Cs2KCdF5 in Immm by r²SCAN → effective mass of electrons along the crystallographic a axis 0.48 mₑ, electron effective mass along c 0.51 mₑ, electron mass parallel to the b-axis 0.51 mₑ
RbKLiAlF6 in R-3m by r²SCAN → m<sub>n</sub>* parallel to the (001) plane 0.55 mₑ, electron effective mass along c 0.54 mₑ
CsKLi4Sb2 in Pmm2 by r2SCAN+rVV10 → electron mass parallel to the b-axis 0.24 mₑ, electron effective mass along c 0.30 mₑ, effective mass of electrons along the crystallographic a axis 0.49 mₑ
monoclinic Cs<sub>2</sub>Rb<sub>2</sub>Sb<sub>2</sub>O<sub>5</sub> in Cm by r2SCAN+rVV10 → effective electron mass at 5° to the [101] direction 1.4 mₑ, electron mass parallel to the b-axis 1.4 mₑ, effective electron mass at 20° to the [10−1] direction 2.3 mₑ
Ag2MgSiS4 in I-42m by r²SCAN → m<sub>n</sub>* parallel to the (001) plane 0.26 mₑ, electron effective mass along c 0.29 mₑ
C17H14CuN3S in P-1 by r2SCAN+rVV10 → electron effective mass m<sub>e</sub>* at 18° from a 7.3 mₑ, electron effective mass along a direction 19° from the reciprocal axis c* 15 mₑ, effective mass of electrons (6° from the normal to the a–c plane) 38 mₑ
triclinic Tl<sub>2</sub>InTiBr<sub>6</sub> in P-1 by r2SCAN+U+rVV10 → effective electron mass at 8° to the [101] direction 1.2 mₑ, effective electron mass at 19° to the [10−1] direction 2.4 mₑ, effective mass of electrons (19° from the normal to the a–c plane) 6.8 mₑ
monoclinic Li(H<sub>2</sub>S)(SH) in C2/m by r2SCAN+rVV10 → effective mass of electrons at an angle of 6° to the crystallographic c axis 0.40 mₑ, electron mass parallel to the b-axis 0.92 mₑ, electron eff. mass (6° off the (100) normal) 1.0 mₑ